r2SCAN gives Hf₃Zr₃GaBi₂ [P6̄2m] an elastic constant (C11) of 199 GPa, an elastic constant (C12) of 81.7 GPa, an elastic constant (C13) of 77.3 GPa, an elastic constant (C33) of 149 GPa and an elastic constant (C44) of 66.1 GPa.
r²SCAN+rVV10 gives C2H5Cu2N5O5S [P21/c] an elastic constant (C44) of 26.7 GPa, an elastic constant (C55) of 18.0 GPa, an elastic constant (C66) of 14.1 GPa, an elastic constant (C15) of -14.5 GPa, an elastic constant (C25) of 3.4 GPa and an elastic constant (C35) of -9.1 GPa.
r2SCAN predicts that Sr₃Ga₂S₆ [C2/c] has an elastic constant (C46) of -4.1 GPa.
r²SCAN+rVV10 gives La6Au2ON [P21/c] an elastic constant (C44) of 34.0 GPa, an elastic constant (C55) of 21.4 GPa, an elastic constant (C66) of 28.1 GPa, an elastic constant (C15) of -0.4 GPa, an elastic constant (C25) of 1.0 GPa and an elastic constant (C35) of 1.0 GPa.
r2SCAN gives Ba₃Au₂Zn₂ [Immm] an elastic constant (C11) of 43.1 GPa, an elastic constant (C12) of 26.6 GPa, an elastic constant (C13) of 23.9 GPa, an elastic constant (C22) of 52.5 GPa, an elastic constant (C23) of 26.1 GPa and an elastic constant (C33) of 31.7 GPa.
r²SCAN+rVV10 and HSE06 predicts that ZnMnGa₄Se₈ [P4̄] has an elastic constant (C16) of 1.2 GPa.
r2SCAN predicts that HfPdGe [P2₁/m] has an elastic constant (C11) of 276 GPa, an elastic constant (C12) of 122 GPa, an elastic constant (C13) of 111 GPa, an elastic constant (C22) of 255 GPa, an elastic constant (C23) of 130 GPa and an elastic constant (C33) of 266 GPa.
r²SCAN+rVV10 predicts that In2(C2O4)(SeO3)2·4H2O [P-1] has an elastic constant (C44) of 16.6 GPa, an elastic constant (C55) of 14.8 GPa, an elastic constant (C66) of 10.1 GPa, an elastic constant (C14) of -6.5 GPa, an elastic constant (C15) of -1.2 GPa and an elastic constant (C16) of 12.3 GPa.
r²SCAN+rVV10 gives C₂₄H₃₂CdN₄O₁₄S₂ [P1̄] an elastic constant (C11) of 25.7 GPa, an elastic constant (C12) of 21.0 GPa, an elastic constant (C13) of 14.7 GPa, an elastic constant (C22) of 52.7 GPa, an elastic constant (C23) of 23.1 GPa and an elastic constant (C33) of 22.1 GPa.
r²SCAN+U gives NaFe(AsO₄)F [C2/c] an elastic constant (C44) of 29.3 GPa, an elastic constant (C55) of 63.6 GPa, an elastic constant (C66) of 47.0 GPa, an elastic constant (C15) of 25.3 GPa, an elastic constant (C25) of 3.8 GPa and an elastic constant (C35) of -3.4 GPa.
r2SCAN gives Ge-fresnoite (barium titanium germanate) [P4bm] an elastic constant (C11) of 157 GPa, an elastic constant (C12) of 89.4 GPa, an elastic constant (C13) of 43.4 GPa, an elastic constant (C33) of 89.4 GPa, an elastic constant (C44) of 0.9 GPa and an elastic constant (C66) of 54.7 GPa.
r2SCAN predicts that InTi₃S₆ [R3̄] has an elastic constant (C15) of 1.6 GPa.
r²SCAN+rVV10 gives CuC₅N₂H₅I [P1̄] an elastic constant (C45) of -10.1 GPa, an elastic constant (C46) of 4.9 GPa and an elastic constant (C56) of -1.3 GPa.
r2SCAN predicts that FeZn₄ [I4/m] has an elastic constant (C16) of -28.1 GPa.
r²SCAN+U gives BaSr₇Mn₃Ti₅O₂₄ [Cm] an elastic constant (C44) of 126 GPa, an elastic constant (C55) of 126 GPa, an elastic constant (C66) of 114 GPa, an elastic constant (C15) of -2.1 GPa, an elastic constant (C25) of -1.2 GPa and an elastic constant (C35) of -0.7 GPa.
r2SCAN gives Zr₃Au₂Al₄ [C2/m] an elastic constant (C11) of 239 GPa, an elastic constant (C12) of 89.3 GPa, an elastic constant (C13) of 65.6 GPa, an elastic constant (C22) of 243 GPa, an elastic constant (C23) of 85.7 GPa and an elastic constant (C33) of 223 GPa.
r2SCAN gives Sr₃Pd₂Ga₄ [C2/m] an elastic constant (C44) of 23.5 GPa, an elastic constant (C55) of 13.4 GPa, an elastic constant (C66) of 22.0 GPa, an elastic constant (C15) of -13.9 GPa, an elastic constant (C25) of -4.9 GPa and an elastic constant (C35) of -12.5 GPa.
r2SCAN gives KZnP [P6₃/mmc] an elastic constant (C11) of 126 GPa, an elastic constant (C12) of 32.9 GPa, an elastic constant (C13) of 11.1 GPa, an elastic constant (C33) of 53.5 GPa and an elastic constant (C44) of 18.9 GPa.
r²SCAN+U gives Al₂Ti₇O₁₅ [P1̄] an elastic constant (C45) of -0.2 GPa, an elastic constant (C46) of -0.3 GPa and an elastic constant (C56) of -6.7 GPa.
r²SCAN+rVV10 predicts that MnZrSe₄ [C2/m] has an elastic constant (C44) of 24.8 GPa, an elastic constant (C55) of 14.6 GPa, an elastic constant (C66) of 19.4 GPa, an elastic constant (C15) of -5.0 GPa, an elastic constant (C25) of -4.0 GPa and an elastic constant (C35) of -18.8 GPa.
r2SCAN gives Li3NbO4 [C2/m] an elastic constant (C11) of 163 GPa, an elastic constant (C12) of 14.9 GPa, an elastic constant (C13) of 53.1 GPa, an elastic constant (C22) of 339 GPa, an elastic constant (C23) of 55.0 GPa and an elastic constant (C33) of 220 GPa.
r2SCAN predicts that Ag6Au2Sb [Immm] has an elastic constant (C11) of 128 GPa, an elastic constant (C12) of 73.3 GPa, an elastic constant (C13) of 94.6 GPa, an elastic constant (C22) of 153 GPa, an elastic constant (C23) of 91.5 GPa and an elastic constant (C33) of 117 GPa.
r2SCAN predicts that pyrostilpnite silver thioantimonite has an elastic constant (C46) of -3.0 GPa.
r2SCAN predicts that CaCu₃Zn₂ [P6/mmm] has an elastic constant (C11) of 133 GPa, an elastic constant (C12) of 53.1 GPa, an elastic constant (C13) of 73.5 GPa, an elastic constant (C33) of 169 GPa and an elastic constant (C44) of 46.5 GPa.
r2SCAN predicts that Ba3Sc2Ge4O14 [C2] has an elastic constant (C44) of 44.7 GPa, an elastic constant (C55) of 50.6 GPa, an elastic constant (C66) of 44.3 GPa, an elastic constant (C15) of -1.4 GPa, an elastic constant (C25) of -14.3 GPa and an elastic constant (C35) of -3.4 GPa.
r2SCAN gives Y₄GeAs₂ [I4̄2d] an elastic constant (C11) of 141 GPa, an elastic constant (C12) of 40.8 GPa, an elastic constant (C13) of 44.8 GPa, an elastic constant (C33) of 145 GPa, an elastic constant (C44) of 30.4 GPa and an elastic constant (C66) of 32.3 GPa.
r2SCAN predicts that Li₄Nd₃Ge₄ [Immm] has an elastic constant (C11) of 134 GPa, an elastic constant (C12) of 42.6 GPa, an elastic constant (C13) of 25.2 GPa, an elastic constant (C22) of 99.0 GPa, an elastic constant (C23) of 21.4 GPa and an elastic constant (C33) of 146 GPa.
r2SCAN predicts that SrMg₂Cu₄ [I4/mcm] has an elastic constant (C11) of 85.2 GPa, an elastic constant (C12) of 33.4 GPa, an elastic constant (C13) of 38.5 GPa, an elastic constant (C33) of 93.5 GPa, an elastic constant (C44) of 14.2 GPa and an elastic constant (C66) of 17.4 GPa.
r2SCAN predicts that Sr₂YVO₆ [C2/m] has an elastic constant (C46) of -5.5 GPa.
r²SCAN+U gives Nb₄VO₁₂ [P1] an elastic constant (C11) of 169 GPa, an elastic constant (C12) of 56.9 GPa, an elastic constant (C13) of 32.6 GPa, an elastic constant (C22) of 184 GPa, an elastic constant (C23) of 55.2 GPa and an elastic constant (C33) of 194 GPa.
r2SCAN gives CoB [Pnma] an elastic constant (C44) of 228 GPa, an elastic constant (C55) of 163 GPa and an elastic constant (C66) of 174 GPa.
r2SCAN gives Ta₄Nb₃Sn [P4/mmm] an elastic constant (C11) of 266 GPa, an elastic constant (C12) of 126 GPa, an elastic constant (C13) of 146 GPa, an elastic constant (C33) of 257 GPa, an elastic constant (C44) of 63.5 GPa and an elastic constant (C66) of 48.1 GPa.